Simulation summary

Crystal; Space group; Theory; Result
GaNi6Hf2; P-3m1; DFT (r2SCAN); "field gradient Vzz (Hf) 2.58 ×10²¹ V/m²; field gradient's asymmetry (Hf) 0.00; quadrupole coupling size (Hf) 211 MHz; highest NQR line (Hf) 45.1 MHz; field gradient Vzz (Ni) -2.36 ×10²¹ V/m²; field gradient's asymmetry (Ni) 0.83"
CuSc3; Immm; DFT (r2SCAN); "field gradient Vzz (Cu) -2.59 ×10²¹ V/m²; field gradient's asymmetry (Cu) 0.67; quadrupole coupling size (Cu) 13.8 MHz; highest NQR line (Cu) 7.39 MHz"
InIr2Sc3; P4/mmm; DFT (r2SCAN); "field gradient Vzz (In) -9.47 ×10²¹ V/m²; field gradient's asymmetry (In) 0.00; quadrupole coupling size (In) 177 MHz; highest NQR line (In) 29.5 MHz"
C2H5Cl3O; Pca21; r²SCAN+rVV10; "field gradient Vzz (O) 15.3 ×10²¹ V/m²; field gradient's asymmetry (O) 0.96; quadrupole coupling size (O) 9.45 MHz; highest NQR line (O) 2.52 MHz"
Ga4Ru5Fe; P4/mmm; DFT (r2SCAN); "field gradient Vzz (Fe) 1.25 ×10²¹ V/m²; field gradient's asymmetry (Fe) 0.47"
Hf2Ti4N3S3; C2/c; DFT (r2SCAN); "field gradient Vzz (Hf) 2.14 ×10²¹ V/m²; field gradient's asymmetry (Hf) 0.39; quadrupole coupling size (Hf) 174 MHz; highest NQR line (Hf) 36.7 MHz"
ZnZrGe; P4/nmm; DFT (r2SCAN); "field gradient Vzz (Zr) 0.49 ×10²¹ V/m²; field gradient's asymmetry (Zr) 0.00; quadrupole coupling size (Zr) 2.10 MHz; highest NQR line (Zr) 0.630 MHz; field gradient Vzz (Zn) -2.10 ×10²¹ V/m²; field gradient's asymmetry (Zn) 0.00"
C3H6ClN3O4; Cmc21; r²SCAN+rVV10; "field gradient Vzz (Cl) -2.88 ×10²¹ V/m²; field gradient's asymmetry (Cl) 0.55; quadrupole coupling size (Cl) 5.69 MHz; highest NQR line (Cl) 2.98 MHz"
C12H18BBrN3P; P-1; r²SCAN+rVV10; "field gradient Vzz (Br) 73.7 ×10²¹ V/m²; field gradient's asymmetry (Br) 0.08; quadrupole coupling size (Br) 550 MHz; highest NQR line (Br) 275 MHz"
AlZnTa2; Amm2; DFT (r2SCAN); "field gradient Vzz (Zn) 3.70 ×10²¹ V/m²; field gradient's asymmetry (Zn) 0.44; quadrupole coupling size (Zn) 10.9 MHz; highest NQR line (Zn) 3.16 MHz; field gradient Vzz (Al) 1.78 ×10²¹ V/m²; field gradient's asymmetry (Al) 0.35"
Ti3HfSr4O12; Cmmm; DFT (r2SCAN); "field gradient Vzz (Sr) -0.118 ×10²¹ V/m²; field gradient's asymmetry (Sr) 0.66; quadrupole coupling size (Sr) 0.873 MHz; highest NQR line (Sr) 0.140 MHz; field gradient Vzz (Hf) -21.3 ×10²¹ V/m²; field gradient's asymmetry (Hf) 0.37"
CaFeCoGe2; I-4m2; DFT (r2SCAN); "field gradient Vzz (Ca) -1.32 ×10²¹ V/m²; field gradient's asymmetry (Ca) 0.00; quadrupole coupling size (Ca) 1.31 MHz; highest NQR line (Ca) 0.280 MHz; field gradient Vzz (Fe) -2.54 ×10²¹ V/m²; field gradient's asymmetry (Fe) 0.00"
SnGa3Ba4; Pmm2; DFT (r2SCAN); "field gradient Vzz (Sn) -8.80 ×10²¹ V/m²; field gradient's asymmetry (Sn) 0.92"
Ga2VZr2; P4/mbm; DFT (r2SCAN); "field gradient Vzz (Zr) -4.52 ×10²¹ V/m²; field gradient's asymmetry (Zr) 0.71; quadrupole coupling size (Zr) 19.2 MHz; highest NQR line (Zr) 5.33 MHz; field gradient Vzz (V) 2.48 ×10²¹ V/m²; field gradient's asymmetry (V) 0.00"
Sn3In2Mg; Cmmm; DFT (r2SCAN); "field gradient Vzz (Mg) 0.47 ×10²¹ V/m²; field gradient's asymmetry (Mg) 0.94; quadrupole coupling size (Mg) 2.25 MHz; highest NQR line (Mg) 0.599 MHz; field gradient Vzz (In) 9.00 ×10²¹ V/m²; field gradient's asymmetry (In) 0.25"
Sn2RhSr3; Pnma; DFT (r2SCAN); "field gradient Vzz (Rh) 5.24 ×10²¹ V/m²; field gradient's asymmetry (Rh) 0.51"
Ga7Y2; P-3m1; DFT (r2SCAN); "field gradient Vzz (Y) 0.51 ×10²¹ V/m²; field gradient's asymmetry (Y) 0.00"
Rh3Ti; Pm-3m; DFT (r2SCAN); "field gradient Vzz (Ti) 0.00 ×10²¹ V/m²; field gradient Vzz (Rh) -3.40 ×10²¹ V/m²; field gradient's asymmetry (Rh) 0.00"
SmZnSn; P63/mmc; DFT (r2SCAN); "field gradient Vzz (Zn) 1.70 ×10²¹ V/m²; field gradient's asymmetry (Zn) 0.00; quadrupole coupling size (Zn) 5.02 MHz; highest NQR line (Zn) 1.51 MHz; field gradient Vzz (Sn) -4.74 ×10²¹ V/m²; field gradient's asymmetry (Sn) 0.00"
La(HCO2)3; R3m; DFT (r2SCAN); "field gradient Vzz (La) -3.49 ×10²¹ V/m²; field gradient's asymmetry (La) 0.00; quadrupole coupling size (La) 17.4 MHz; highest NQR line (La) 3.73 MHz; field gradient Vzz (H) 2.40 ×10²¹ V/m²; field gradient's asymmetry (H) 0.06"
ZrRhIrGa; I-4m2; DFT (r2SCAN); "field gradient Vzz (Ga) 0.85 ×10²¹ V/m²; field gradient's asymmetry (Ga) 0.00; quadrupole coupling size (Ga) 3.50 MHz; highest NQR line (Ga) 1.75 MHz"
CaZnSbH; P3m1; DFT (r2SCAN); "field gradient Vzz (Ca) 1.03 ×10²¹ V/m²; field gradient's asymmetry (Ca) 0.00; quadrupole coupling size (Ca) 1.02 MHz; highest NQR line (Ca) 0.218 MHz; field gradient Vzz (Zn) -1.89 ×10²¹ V/m²; field gradient's asymmetry (Zn) 0.00"
PtRh2Ti; P4/mmm; DFT (r2SCAN); "field gradient Vzz (Ti) 0.05 ×10²¹ V/m²; field gradient's asymmetry (Ti) 0.00; quadrupole coupling size (Ti) 0.285 MHz; highest NQR line (Ti) 0.061 MHz; field gradient Vzz (Rh) -3.27 ×10²¹ V/m²"
SnNi6Sb; P4/mmm; DFT (r2SCAN); "field gradient Vzz (Sn) -0.17 ×10²¹ V/m²; field gradient's asymmetry (Sn) 0.00; field gradient Vzz (Sb) 0.51 ×10²¹ V/m²; field gradient's asymmetry (Sb) 0.00; quadrupole coupling size (Sb) 6.66 MHz; highest NQR line (Sb) 2.00 MHz"
Au2Cs4HI; Cmcm; r²SCAN+rVV10; "field gradient Vzz (H) -0.037 ×10²¹ V/m²; quadrupole coupling size (H) 0.0025 MHz; highest NQR line (H) 0.0019 MHz; field gradient Vzz (I) 2.77 ×10²¹ V/m²; field gradient's asymmetry (I) 0.79"
IrSrSi; Cmce; DFT (r2SCAN); "field gradient Vzz (Sr) -4.43 ×10²¹ V/m²; field gradient's asymmetry (Sr) 0.44; quadrupole coupling size (Sr) 32.6 MHz; highest NQR line (Sr) 5.35 MHz; field gradient Vzz (Si) -7.07 ×10²¹ V/m²; field gradient's asymmetry (Si) 0.95"
Ca2ZnSi3; Imm2; DFT (r2SCAN); "field gradient Vzz (Zn) 5.42 ×10²¹ V/m²; field gradient's asymmetry (Zn) 0.16; quadrupole coupling size (Zn) 16.0 MHz; highest NQR line (Zn) 4.77 MHz"
TaScBa2S6; R-3m; DFT (r2SCAN); "field gradient Vzz (Sc) -0.96 ×10²¹ V/m²; field gradient's asymmetry (Sc) 0.00; quadrupole coupling size (Sc) 5.12 MHz; highest NQR line (Sc) 1.10 MHz"
Pt4TaCa2Ge3; P-4m2; DFT (r2SCAN); "field gradient Vzz (Ca) -0.85 ×10²¹ V/m²; field gradient's asymmetry (Ca) 0.42; quadrupole coupling size (Ca) 0.837 MHz; highest NQR line (Ca) 0.176 MHz; field gradient's asymmetry (Ta) 0.00"
Ba6P2I3Cl; C2/m; r²SCAN+rVV10; "field gradient Vzz (P) 0.64 ×10²¹ V/m²; field gradient's asymmetry (P) 0.02; field gradient Vzz (Cl) 0.33 ×10²¹ V/m²; field gradient's asymmetry (Cl) 0.14; quadrupole coupling size (Cl) 0.643 MHz; highest NQR line (Cl) 0.323 MHz"
AlSb2S4Cl; C2/m; r²SCAN+rVV10; "field gradient Vzz (Al) -2.55 ×10²¹ V/m²; field gradient's asymmetry (Al) 0.54; quadrupole coupling size (Al) 9.04 MHz; highest NQR line (Al) 2.58 MHz; field gradient Vzz (Cl) -7.17 ×10²¹ V/m²; field gradient's asymmetry (Cl) 0.94"
Mg3AgCl8; C2/m; r²SCAN+rVV10; "field gradient Vzz (Ag) -11.8 ×10²¹ V/m²; field gradient's asymmetry (Ag) 0.06"